Simulation summary

Si0.9La0.1O1.19N0.51 deposited on GaN | r2SCAN (remark: a learned potential made the glass) | mass density of the insulator 2.870 g cm⁻³ | optical permittivity of the dielectric 2.821
VNi2P2 (P-3m1) | r2SCAN | L* value 76 | CIELAB a* (+ red, − green) 1 | b* (CIELAB color) 2 | chroma (C*_ab) 2